{"formula": "YRu3B2", "sg": "P6/mmm", "xc": "DFT-r2SCAN", "room-temperature resistivity [μΩ cm]": 37.0}